DFT results

Q: What does GGA-PBEsol give for vacancy-ordered double perovskite cesium hexachloroplumbate(IV)?
A: The unit-cell volume (Z = 4) is 1125 Å³.